First-principles data

r²SCAN run on ScZrB24 (space group R-3m) finished: R at λ = 450 nm = 36 %, R at λ = 550 nm = 28 %, R at λ = 633 nm = 18 %, R at λ = 650 nm = 15 %
r²SCAN run on tetragonal CuAg₄In (space group P4/mmm, no. 123) finished: R at λ = 450 nm = 71 %, R at λ = 550 nm = 74 %, R at λ = 633 nm = 74 %, R at λ = 650 nm = 76 %
r²SCAN run on NiPdGe2 (space group Pmc21) finished: R at λ = 450 nm = 53 %, R at λ = 550 nm = 56 %, R at λ = 633 nm = 56 %, R at λ = 650 nm = 56 %
r²SCAN run on rhombohedral Sc₄Zn₃Ge (space group R-3m, no. 166) finished: R at λ = 450 nm = 48 %, R at λ = 550 nm = 50 %, R at λ = 633 nm = 53 %, R at λ = 650 nm = 54 %
r²SCAN run on tetragonal Y₂AgAu₄Al₃ (space group P-4m2, no. 115) finished: R at λ = 450 nm = 36 %, R at λ = 550 nm = 61 %, R at λ = 633 nm = 74 %, R at λ = 650 nm = 74 %
r²SCAN+rVV10 run on hexagonal Co₂SbTe₂ (space group P6₃/mmc, no. 194) finished: R at λ = 450 nm = 50 %, R at λ = 550 nm = 44 %, R at λ = 633 nm = 48 %, R at λ = 650 nm = 50 %
r²SCAN run on tetragonal Ca₃YPd₄ (space group P4/mmm, no. 123) finished: R at λ = 450 nm = 45 %, R at λ = 550 nm = 63 %, R at λ = 633 nm = 71 %, R at λ = 650 nm = 73 %
r²SCAN run on Tb4ZrAl15 (space group R-3m) finished: R at λ = 450 nm = 58 %, R at λ = 550 nm = 57 %, R at λ = 633 nm = 56 %, R at λ = 650 nm = 56 %
r²SCAN+rVV10 run on tetragonal Ba₂Pd₃AuBi₄ (space group P-4m2, no. 115) finished: R at λ = 450 nm = 40 %, R at λ = 550 nm = 43 %, R at λ = 633 nm = 48 %, R at λ = 650 nm = 49 %
r²SCAN run on tetragonal La₂NiCu₃Si₄ (space group P-4m2, no. 115) finished: R at λ = 450 nm = 44 %, R at λ = 550 nm = 44 %, R at λ = 633 nm = 48 %, R at λ = 650 nm = 49 %
r²SCAN run on orthorhombic Ca₂Ni₃B₆ (space group Cmmm, no. 65) finished: R at λ = 450 nm = 49 %, R at λ = 550 nm = 56 %, R at λ = 633 nm = 57 %, R at λ = 650 nm = 57 %
r²SCAN run on orthorhombic Ca₃Ni₂As₃ (space group Cmcm, no. 63) finished: R at λ = 450 nm = 30 %, R at λ = 550 nm = 30 %, R at λ = 633 nm = 31 %, R at λ = 650 nm = 34 %
r²SCAN run on HoFe2Ge2 (space group I4/mmm) finished: R at λ = 450 nm = 41 %, R at λ = 550 nm = 46 %, R at λ = 633 nm = 52 %, R at λ = 650 nm = 52 %
r²SCAN run on cubic W₇Mo (space group Im-3m, no. 229) finished: R at λ = 450 nm = 52 %, R at λ = 550 nm = 56 %, R at λ = 633 nm = 55 %, R at λ = 650 nm = 55 %
r²SCAN run on tetragonal YbCr₂Si₂ (space group I4/mmm, no. 139) finished: R at λ = 450 nm = 42 %, R at λ = 550 nm = 49 %, R at λ = 633 nm = 49 %, R at λ = 650 nm = 49 %
r²SCAN+rVV10 run on La2SnBi5 (space group Cmmm) finished: R at λ = 450 nm = 63 %, R at λ = 550 nm = 66 %, R at λ = 633 nm = 69 %, R at λ = 650 nm = 69 %
r²SCAN run on hexagonal HoIrSn (space group P-62m, no. 189) finished: R at λ = 450 nm = 48 %, R at λ = 550 nm = 44 %, R at λ = 633 nm = 41 %, R at λ = 650 nm = 42 %
r²SCAN run on tetragonal TiNi₂Cu (space group I4/mmm, no. 139) finished: R at λ = 450 nm = 57 %, R at λ = 550 nm = 57 %, R at λ = 633 nm = 58 %, R at λ = 650 nm = 58 %
r²SCAN run on hexagonal ZrPt₂Zn₃ (space group P6/mmm, no. 191) finished: R at λ = 450 nm = 50 %, R at λ = 550 nm = 49 %, R at λ = 633 nm = 54 %, R at λ = 650 nm = 57 %
r²SCAN run on orthorhombic Y₃RhIr₂Ga₂Sn (space group Amm2, no. 38) finished: R at λ = 450 nm = 53 %, R at λ = 550 nm = 46 %, R at λ = 633 nm = 47 %, R at λ = 650 nm = 51 %
r²SCAN run on tetragonal YMg₄Pd₁₅ (space group P4/mmm, no. 123) finished: R at λ = 450 nm = 58 %, R at λ = 550 nm = 53 %, R at λ = 633 nm = 54 %, R at λ = 650 nm = 54 %
r²SCAN run on ω-WB₂ finished: R at λ = 450 nm = 43 %, R at λ = 550 nm = 47 %, R at λ = 633 nm = 54 %, R at λ = 650 nm = 56 %
r²SCAN run on tetragonal HfTiPd₄Zn₂ (space group P4/mmm, no. 123) finished: R at λ = 450 nm = 40 %, R at λ = 550 nm = 43 %, R at λ = 633 nm = 49 %, R at λ = 650 nm = 50 %
r²SCAN+rVV10 run on Ba2Pt (space group R-3m) finished: R at λ = 450 nm = 19 %, R at λ = 550 nm = 38 %, R at λ = 633 nm = 40 %, R at λ = 650 nm = 43 %
r²SCAN run on TiCu4Zn (space group Pmmm) finished: R at λ = 450 nm = 49 %, R at λ = 550 nm = 60 %, R at λ = 633 nm = 64 %, R at λ = 650 nm = 65 %
r²SCAN+rVV10 run on SrGa2Sb2 (space group R-3m) finished: R at λ = 450 nm = 50 %, R at λ = 550 nm = 45 %, R at λ = 633 nm = 44 %, R at λ = 650 nm = 43 %
r²SCAN run on A15 Nb₃Au finished: R at λ = 450 nm = 64 %, R at λ = 550 nm = 64 %, R at λ = 633 nm = 65 %, R at λ = 650 nm = 65 %
r²SCAN run on ThNiIn (space group P-62m) finished: R at λ = 450 nm = 55 %, R at λ = 550 nm = 58 %, R at λ = 633 nm = 60 %, R at λ = 650 nm = 59 %
r²SCAN run on tetragonal Zr₂Pd₂Sn (space group P4/mbm, no. 127) finished: R at λ = 450 nm = 55 %, R at λ = 550 nm = 55 %, R at λ = 633 nm = 57 %, R at λ = 650 nm = 57 %
r²SCAN run on tetragonal Mg₃Al (space group I4/mmm, no. 139) finished: R at λ = 450 nm = 88 %, R at λ = 550 nm = 87 %, R at λ = 633 nm = 87 %, R at λ = 650 nm = 87 %
r²SCAN run on La2RhB10 (space group Pbam) finished: R at λ = 450 nm = 35 %, R at λ = 550 nm = 39 %, R at λ = 633 nm = 42 %, R at λ = 650 nm = 43 %
r²SCAN run on tetragonal Li₄Rh₂TlIn (space group P-4m2, no. 115) finished: R at λ = 450 nm = 53 %, R at λ = 550 nm = 63 %, R at λ = 633 nm = 67 %, R at λ = 650 nm = 68 %